Computed values

compound  symmetry  system  functional  remark  result  experimental value
ScAuGa intermetallic  P-62m  -  r2SCAN meta-GGA  -  shear modulus G 60.3 GPa; E 154 GPa; Poisson's ratio (μ) 0.28; density ρ 9.48 g/cm³; K 114 GPa; universal anisotropy index A^U 0.49  -
FrPtF6 (francium platinum fluoride)  R-3m  +2% biaxial strain in the (0001) plane  HSE03  doubtful: the cell isn't fully relaxed  minimum optical phonon frequency ω_min at the Γ point (imaginary modes negative) 34.28 cm^-1  -
PtAu  R-3m  -  PBEsol+SOC  -  density of states within about 0.2 eV of the Fermi energy 0.560 states/eV per atom; ⟨v_F⟩ 5.993 10⁵ m/s  -
Fr3UF7 (francium uranium fluoride)  Cm  -  r2SCAN+U shifted to the HSE06 gap  -  refractive index extrapolated to infinite wavelength 1.52; high-frequency dielectric constant 2.32; index of refraction at 589 nm 1.53; long-wavelength birefringence 0.011; optical birefringence at 589 nm 0.012; reciprocal dispersive power 74  -
YHf2Co3 intermetallic  P4/mmm  -  r2SCAN meta-GGA  -  net magnetization 0.26 T; spin polarisation P(E_F) 45 %  -
P63/mmc Zr(0001) on Fm-3m CaS(100)  -  -  r2SCAN+rVV10  this method failed a lab check: work of separation  work of separation 1.17 J/m^2  -
TiRhCuGa  F-43m  +1.2% biaxial strain in the (111) plane  HSE06 hybrid DFT  -  minimum optical phonon frequency ω_min at the Γ point (imaginary modes negative) 91.47 cm^-1  -
Na2Ag3F8 (sodium silver fluoride)  P-1  -  r2SCAN meta-GGA  -  hull distance 57 meV/atom; E_coh per atom 3.15 eV/atom; density ρ 4.35 g/cm³  -
C17H18O3S  P-1  -  r2SCAN+rVV10  -  m_e* (7° from [100]) 16 m0; electron effective mass at 16° from [01−1] 50 m0  -
Li2ThI6 (lithium thorium iodide)  P-31c  -  HSE06 hybrid DFT  -  calculated band gap 3.82 eV  -
SrAlTaO5 (strontium aluminum tantalum oxide)  C2/c  -  HSE06 hybrid DFT  -  total magnetic moment per atom 0.00 μB per atom  -
Ba3Sr9Bi4I4Br8  C2/m  H interstitial  the study of a defect (r2SCAN, against HSE06's band edges, with one trapped carrier's self-interaction removed)  -  defect formation energy E_f (E_F at midgap, most favorable chemical potentials) 1.04 eV  -
FeP4O12  C2/c  -  HSE06 hybrid DFT  -  highest Fe on-site moment magnitude within atom-centered spheres 4.12 μB; highest O on-site moment magnitude within atom-centered spheres 0.25 μB  -
CaLa4Mg2 intermetallic  R-3m  -  r2SCAN meta-GGA  -  CIELAB lightness L* 86; CIE 1976 a* coordinate -2; yellowness (b*) 4; chroma C* 4  -
MgAgAu2 intermetallic  I4/mmm  -  r2SCAN meta-GGA  -  ρ (I ∥ a) at 300 K 4.3 μΩ·cm; electrical resistivity along the c axis at 300 K 4.4 μΩ·cm  -
Ba2PdO4 (barium palladium oxide)  Cmmm  -  HSE06 hybrid DFT  -  volume per atom 19.1 A^3/atom  -
film of cubic Cu3Au(111) on hexagonal Hf(0001)  -  -  r2SCAN+rVV10  -  work of separation 3.84 J/m^2; shortest interatomic distance across the interface 2.62 angstrom; work function difference (Cu3Au minus Hf) 0.155 eV  -
Sr4PbI4 (strontium lead iodide)  C2/m  -  r2SCAN+rVV10  -  phonon free energy F_ph(50 K) 13 meV/atom; phonon free energy F_ph(100 K) 3 meV/atom; phonon free energy F_ph(200 K) -33 meV/atom; phonon free energy F_ph(298 K) -81 meV/atom; phonon free energy F_ph(600 K) -272 meV/atom; phonon free energy F_ph(1000 K) -586 meV/atom  -
Rb2MnO4  Pnma  -  r2SCAN+U  -  bulk modulus 28 GPa  -
Cs2ZrI6 (cesium zirconium iodide)  Fm-3m  -  BLYP  -  volume per atom 52.2 A^3/atom  -
Sr3MnSn2O9 (strontium manganese tin oxide)  P-3m1  (01-11)-oriented surface, Sr3O3-terminated, with MnSn2O6 beneath, from the bulk band edges  r2SCAN+U  -  surface EA 2.86 eV  -
RuAl0.5Hf0.5  Pm-3m  random alloy  r2SCAN meta-GGA  -  heat of formation -0.80 eV/atom  -
RuSi (ruthenium silicide)  Immm  -  r2SCAN meta-GGA  -  heat of formation -0.61 eV/atom  RuSi (phase not stated): formation enthalpy -67 kJ/mol (298 K)
Y2NiPt3Ga2 intermetallic  P3m1  -  r2SCAN meta-GGA  -  N_4d(E_F) of Y in states/(eV·Y atom) 0.55; N_3d(E_F) of Ni in states/(eV·Ni atom) 0.46; N_5d(E_F) of Pt in states/(eV·Pt atom) 0.17; N_4s(E_F) of Ga in states/(eV·Ga atom) 0.042; N_4p(E_F) of Ga in states/(eV·Ga atom) 0.57  -
film of hexagonal Ta4AlC3(0001) on stannite-type Ag2ZnSnS4(001)  -  -  r2SCAN+rVV10  -  shortest interatomic distance across the interface 2.45 angstrom; interface dipole 0.63 eV  -
Fm-3m Ir(110) on R-3m NaLuS2(10-14)  -  -  r2SCAN+rVV10  -  shortest interatomic distance across the interface 2.34 angstrom; interface dipole 1.42 eV  -
CoPS  Pbca  at 600 K  r2SCAN meta-GGA  -  κ_L 18 W/(m K); isotopically pure lattice thermal conductivity 18 W/(m K); phonon thermal conductivity κ_ph in grains of size 100 nm 13 W/(m K); lattice thermal diffusivity α_L 6.1 mm²/s; heat capacity at constant volume (C_v) 2.95 MJ/(m³ K); heat-capacity-weighted anharmonic linewidth (% of frequency) 0.43  -
YIrGa6 intermetallic  P4/mmm  -  r2SCAN meta-GGA  -  volume-specific absorption cross-section σ_abs/V of a small sphere in H₂O (400–700 nm) 14 μm²/μm³; volume-specific absorption cross-section σ_abs/V of a small sphere in H₂O (700–1350 nm) 5.4 μm²/μm³  -
ZrTiAuIn  P4mm  -  r2SCAN meta-GGA  -  mean Bader basin volume V_Bader of Zr 16.5 Å^3; mean Bader basin volume V_Bader of Ti 12.3 Å^3; mean Bader basin volume V_Bader of Au 23.9 Å^3; mean Bader basin volume V_Bader of In 24.9 Å^3  -
amorphous Al49Zr20K17B14 oxide  -  -  r2SCAN+rVV10  a learned potential made the glass; this method failed its lab check; its conductivities tend to be low  vibrational thermal conductivity at 100 K in the Allen–Feldman model 0.405 W/(m K); vibrational thermal conductivity at 150 K in the Allen–Feldman model 0.554 W/(m K); vibrational thermal conductivity at 200 K in the Allen–Feldman model 0.660 W/(m K); vibrational thermal conductivity at 250 K in the Allen–Feldman model 0.736 W/(m K); vibrational thermal conductivity at 400 K in the Allen–Feldman model 0.865 W/(m K); vibrational thermal conductivity at 500 K in the Allen–Feldman model 0.907 W/(m K)  -
GdBr2Cl  C2/m  -  r2SCAN+rVV10  -  total magnetic moment per atom 0.00 μB per atom  -
Zr6Sb2As  Amm2  121Sb Mössbauer spectrum  r2SCAN meta-GGA  -  isomeric shift of Sb referred to InSb 2.30 mm/s; quadrupole coupling eQV_zz at the Sb site -1.07 mm/s; principal EFG component V_zz at the Sb site 2.43 ×10²¹ V/m²; electric field gradient asymmetry η at the antimony nucleus 0.24  -